Calculated properties

Task: estimate the PET-OMat-S (machine-learned potential) result for In2S4Zn (Fmm2, no. 42).
Answer: volume of the unit cell (28 atoms) 701.4 Å³